DFT results

Au3Cu2 in Immm
functional: DFT (r2SCAN)
cell volume V (Z = 2): 151.7 Å³

InAl5Sb6 in C222
functional: PET-OMat-S+D3(BJ) (machine-learned potential)
cell volume V (Z = 2): 720.3 Å³
volume per atom: 30.01 Å³

BaGa in Imma
functional: N12
cell volume V (Z = 4): 241.7 Å³
volume per atom: 30.21 Å³

half-Heusler MgCuBi
functional: DFT (PBEsol)
cell volume V (Z = 4): 254.4 Å³

TiSiO4 in Cmmm
functional: DFT (r2SCAN)
cell volume V: 109.4 Å³
number of formula units Z: 2

MgAuZn2Ge in I4mm
functional: DFT (r2SCAN)
cell volume V (10 atoms): 176.5 Å³

Ta2CoAl3 in P63/mmc
functional: DFT (r2SCAN)
cell volume V: 175.0 Å³
number of atoms in the cell: 12

Ta8NiC4S8 in R-3m
functional: DFT (PBEsol)
cell volume V (hexagonal axes): 924.8 Å³
number of atoms in the cell: 63
volume per atom: 14.68 Å³

Cu3I2Cl in P21/c
functional: r²SCAN+rVV10
cell volume V: 1155 Å³
number of atoms in the cell: 48

ZnIn2Br4 in P21
functional: r²SCAN+rVV10
cell volume V: 441.4 Å³
number of atoms in the cell: 14

Cs2KMnF6 in Fm-3m
functional: DFT (PBEsol)
cell volume V: 727.2 Å³
number of atoms in the cell: 40

NbCd3 in Pm-3m
functional: HISS
cell volume V: 77.67 Å³
number of formula units Z: 1
volume per atom: 19.42 Å³

normal spinel Zn2SnO4 in Fd-3m
functional: DFT (PBE)
cell volume V: 668.9 Å³
number of atoms in the cell: 56

AlIrZn2 in I-4m2
functional: DFT (r2SCAN)
cell volume V: 109.9 Å³
number of formula units Z: 2

SnCd2Te3 in I4/mmm
functional: DFT (LDA)
cell volume V (12 atoms): 326.8 Å³

In5AlN6 in Cm
functional: GFN1-xTB (tight binding)
cell volume V: 395.1 Å³
number of atoms in the cell: 24

Hg2Zn2S3Te in Cm
functional: DFT (PBEsol)
cell volume V (16 atoms): 388.4 Å³

orthorhombic Ni3(AsO4)2
functional: r²SCAN+U
cell volume V: 546.5 Å³
number of formula units Z: 4

Ti4CrMoFe2 in P4/mmm
functional: DFT (PBEsol)
cell volume V: 107.3 Å³
number of formula units Z: 1

ZnBeS2 in P41212
functional: DFT (r2SCAN)
cell volume V (16 atoms): 281.3 Å³

Cr3Rh4 in I4/mmm
functional: r²SCAN-L
cell volume V (Z = 2): 181.8 Å³

In4PAs3 in P-43m
functional: GFN1-xTB (tight binding)
cell volume V: 221.4 Å³
number of formula units Z: 1
volume per atom: 27.67 Å³

full-Heusler HfNi2Sn
functional: PET-OMAD-S (machine-learned potential)
cell volume V: 238.5 Å³
number of atoms in the cell: 16

Li8SeO3 in Pm-3m
functional: DFT (PBE)
cell volume V (Z = 1): 127.3 Å³

Mg4Sc4ZnCu in Cmmm
functional: SevenNet-l3i5 (machine-learned potential)
remark: doubtful: it relaxed to a cell whose proportions differ from the given one's by over 8%
cell volume V: 432.8 Å³
number of formula units Z: 2

CdHg3Te4 in Amm2
functional: DFT (r2SCAN)
cell volume V: 598.1 Å³
number of formula units Z: 2

BiSbF6 in Pmn21
functional: DFT (r2SCAN)
cell volume V (16 atoms): 239.0 Å³
volume per atom: 14.94 Å³

BiBr2I in C2/m
functional: rev-vdW-DF2
cell volume V: 615.5 Å³
number of formula units Z: 4

AgAl5 in Pmmm
functional: MACE-MPA-0 (machine-learned potential)
cell volume V (Z = 1): 99.65 Å³

InGa5ScP7 in R3m
functional: revPBE0+SOC
cell volume V (hexagonal axes): 930.6 Å³
number of atoms in the cell: 42

LaY3Sn4 in Cm
functional: DFT (PBEsol)
cell volume V: 443.8 Å³
number of atoms in the cell: 16

Cr2Zn in I4/mmm
functional: PET-OMat-S (machine-learned potential)
remark: not the ground state
cell volume V: 76.65 Å³
number of atoms in the cell: 6